Task: estimate the r2SCAN+rVV10 result for amorphous Ti0.67W0.24Si0.09O2.24 (remark: a learned potential made the glass).
Answer: average BEC of O -2.38 e, average BEC of Si 4.12 e, average BEC of Ti 5.20 e and average BEC of W 6.13 e

Q: What does r2SCAN+rVV10 give for amorphous Hf0.51La0.49O1.755 (remark: a learned potential made the glass)?
A: The average BEC of Hf is 4.78 e, the average BEC of La is 4.19 e and the average BEC of O is -2.56 e.

Q: What does r2SCAN+rVV10 give for amorphous Ge0.31As0.14Se0.55 (remark: a learned potential made the glass)?
A: The average BEC of As is 0.70 e, the average BEC of Ge is 2.19 e and the average BEC of Se is -1.43 e.

Q: What does r2SCAN+rVV10 give for amorphous Ta0.67Hf0.33O2.335 (remark: a learned potential made the glass)?
A: The average BEC of Hf is 5.19 e, the average BEC of O is -2.47 e and the average BEC of Ta is 6.03 e.

Task: estimate the r2SCAN+rVV10 result for amorphous Hf0.56Zr0.39Ti0.05O2 (remark: a learned potential made the glass).
Answer: average BEC of Hf 5.03 e, average BEC of O -2.55 e, average BEC of Ti 4.83 e and average BEC of Zr 5.19 e

Q: What does r2SCAN+rVV10 give for amorphous Zr0.58La0.42O1.79 (remark: a learned potential made the glass)?
A: The average BEC of La is 4.22 e, the average BEC of O is -2.62 e and the average BEC of Zr is 5.02 e.

Task: estimate the r2SCAN+rVV10 result for amorphous Sb0.4Se0.55S0.05 (remark: a learned potential made the glass).
Answer: average BEC of S -2.35 e, average BEC of Sb 3.33 e and average BEC of Se -2.22 e

Task: estimate the r2SCAN+rVV10 result for amorphous Ge0.46Te0.05Se0.49 (remark: a learned potential made the glass).
Answer: average BEC of Ge 2.18 e, average BEC of Se -1.90 e and average BEC of Te -1.37 e

Task: estimate the r2SCAN+rVV10 result for amorphous Al0.48Li0.35Si0.17O1.235 (remark: a learned potential made the glass).
Answer: average BEC of Al 2.59 e, average BEC of Li 1.05 e, average BEC of O -1.73 e and average BEC of Si 3.05 e

Task: estimate the r2SCAN+rVV10 result for amorphous Si75Zr25 oxynitride with 59% N (remark: a learned potential made the glass).
Answer: average BEC of N -2.52 e, average BEC of O -2.16 e, average BEC of Si 3.34 e and average BEC of Zr 4.60 e

Task: estimate the r2SCAN+rVV10 result for amorphous Ge0.05As0.27Se0.68 (remark: a learned potential made the glass).
Answer: average BEC of As 1.65 e, average BEC of Ge 2.42 e and average BEC of Se -0.83 e

Task: estimate the r2SCAN+rVV10 result for amorphous As0.26Sb0.4Se0.34 (remark: a learned potential made the glass).
Answer: average BEC of As -0.48 e, average BEC of Sb 2.41 e and average BEC of Se -2.47 e

Task: estimate the r2SCAN+rVV10 result for amorphous Zn0.42Sn0.37In0.21O1.48 (remark: a learned potential made the glass).
Answer: average BEC of In 3.28 e, average BEC of O -2.10 e, average BEC of Sn 4.03 e and average BEC of Zn 2.17 e

Task: estimate the r2SCAN+rVV10 result for amorphous In0.09Ge0.38Se0.53 (remark: a learned potential made the glass).
Answer: average BEC of Ge 2.21 e, average BEC of In 3.34 e and average BEC of Se -2.17 e

Task: estimate the r2SCAN+rVV10 result for amorphous Ge–S (25 at.% Ge and 75 at.% S) (remark: a learned potential made the glass).
Answer: average BEC of Ge 2.45 e and average BEC of S -0.82 e

Task: estimate the r2SCAN+rVV10 result for amorphous Si17Se83 (remark: a learned potential made the glass).
Answer: average BEC of Se -0.46 e and average BEC of Si 2.26 e

Task: estimate the r2SCAN+rVV10 result for amorphous Ge0.39Te0.21Se0.4 (remark: a learned potential made the glass).
Answer: average BEC of Ge 2.24 e, average BEC of Se -1.68 e and average BEC of Te -0.95 e

Task: estimate the r2SCAN+rVV10 result for amorphous 67.5HfO<sub>2</sub>–19.2Al<sub>2</sub>O<sub>3</sub>–13.2Ta<sub>2</sub>O<sub>5</sub> (mol%) (remark: a learned potential made the glass).
Answer: average BEC of Al 3.07 e, average BEC of Hf 4.89 e, average BEC of O -2.29 e and average BEC of Ta 5.44 e

Q: What does r2SCAN+rVV10 give for amorphous Sn0.52Si0.26Zn0.22O1.78 (remark: a learned potential made the glass)?
A: The average BEC of O is -1.92 e, the average BEC of Si is 3.37 e, the average BEC of Sn is 3.92 e and the average BEC of Zn is 2.21 e.

Task: estimate the r2SCAN+rVV10 result for amorphous Zn0.72Al0.28O1.14 (remark: a learned potential made the glass).
Answer: average BEC of Al 2.67 e, average BEC of O -1.95 e and average BEC of Zn 2.04 e

Task: estimate the r2SCAN+rVV10 result for amorphous 50.4La<sub>2</sub>O<sub>3</sub>–34.6MgO–15HfO<sub>2</sub> (mol%) (remark: a learned potential made the glass).
Answer: average BEC of Hf 4.76 e, average BEC of La 4.05 e, average BEC of Mg 1.99 e and average BEC of O -2.55 e

Task: estimate the r2SCAN+rVV10 result for amorphous silicon aluminum oxynitride (Al/(Si+Al) = 0.11, N/(N+O) = 0.85) (remark: a learned potential made the glass).
Answer: average BEC of Al 2.78 e, average BEC of N -2.43 e, average BEC of O -2.05 e and average BEC of Si 3.27 e

Task: estimate the r2SCAN+rVV10 result for amorphous Si60La21B19 oxide (remark: a learned potential made the glass).
Answer: average BEC of B 2.29 e, average BEC of La 3.84 e, average BEC of O -1.77 e and average BEC of Si 3.25 e

Task: estimate the r2SCAN+rVV10 result for amorphous aluminum zirconium oxynitride (Zr/(Al+Zr) = 0.09, N/(N+O) = 0.41) (remark: a learned potential made the glass).
Answer: average BEC of Al 2.71 e, average BEC of N -2.42 e, average BEC of O -2.10 e and average BEC of Zr 4.41 e

Task: estimate the r2SCAN+rVV10 result for amorphous In0.11Ge0.19Se0.7 (remark: a learned potential made the glass).
Answer: average BEC of Ge 2.46 e, average BEC of In 2.80 e and average BEC of Se -1.11 e

Task: estimate the r2SCAN+rVV10 result for amorphous Sn0.66Zn0.27Hf0.07O1.73 (remark: a learned potential made the glass).
Answer: average BEC of Hf 4.86 e, average BEC of O -2.11 e, average BEC of Sn 4.11 e and average BEC of Zn 2.22 e

Q: What does r2SCAN+rVV10 give for amorphous In57Mg30Al13 oxide (remark: a learned potential made the glass)?
A: The average BEC of Al is 2.69 e, the average BEC of In is 3.14 e, the average BEC of Mg is 2.05 e and the average BEC of O is -2.03 e.

Task: estimate the r2SCAN+rVV10 result for amorphous Ge31S50Se19 (remark: a learned potential made the glass).
Answer: average BEC of Ge 2.49 e, average BEC of S -1.19 e and average BEC of Se -0.86 e

Task: estimate the r2SCAN+rVV10 result for amorphous Sb36Te34Se30 (remark: a learned potential made the glass).
Answer: average BEC of Sb 3.81 e, average BEC of Se -2.59 e and average BEC of Te -1.77 e

Task: estimate the r2SCAN+rVV10 result for amorphous Al0.76Ti0.24O1.62 (remark: a learned potential made the glass).
Answer: average BEC of Al 2.94 e, average BEC of O -2.02 e and average BEC of Ti 4.29 e

Q: What does r2SCAN+rVV10 give for amorphous silicon aluminum oxynitride (Al/(Si+Al) = 0.41, N/(N+O) = 0.49) (remark: a learned potential made the glass)?
A: The average BEC of Al is 2.78 e, the average BEC of N is -2.25 e, the average BEC of O is -1.93 e and the average BEC of Si is 3.18 e.

Q: What does r2SCAN+rVV10 give for amorphous Al0.32P0.23Si0.23B0.22O1.845 (remark: a learned potential made the glass)?
A: The average BEC of Al is 2.78 e, the average BEC of B is 2.19 e, the average BEC of O is -1.58 e, the average BEC of P is 3.52 e and the average BEC of Si is 3.23 e.